Computed values

crystal  symmetry  theory  result
Al2AsInSb2  I-4m2, #119  PET-OMAD-S+D3(BJ) (machine-learned potential)  min. optical phonon freq. at Γ (imag. as negative) 39.86 cm^-1; κ_l,avg (300 K) 8.131 W/(m K); lattice thermal conductivity κ_⊥ (normal to c) at 300 K 9.849 W/(m K); directionally averaged lattice thermal conductivity at 300 K without isotope scattering 8.169 W/(m K)
half-Heusler FeSbTa  F-43m, #216  r2SCAN  min. optical phonon freq. at Γ (imag. as negative) 181.1 cm^-1